rock-salt GaAs (space group Fm-3m) was studied in SCAN, where its cell volume equals 150.4 Å³, its number of formula units Z equals 4 and its volume per atom equals 18.80 Å³.

trigonal CaBi2O6 (space group P-31m) was studied in MACE-MPA-0 (machine-learned potential), where its cell volume equals 138.6 Å³, its number of formula units Z equals 1 and its volume per atom equals 15.40 Å³.

Within r²SCAN+rVV10, Cs2MnCrCl6 (space group I4/mmm) is found to have a cell volume of 523.4 Å³ and a number of formula units Z of 2.

Within MACE-MPA-0 (machine-learned potential), BaSr2Fe2Si4O14 (space group C2) is found to have a cell volume of 607.4 Å³, a number of formula units Z of 2 and a volume per atom of 13.20 Å³.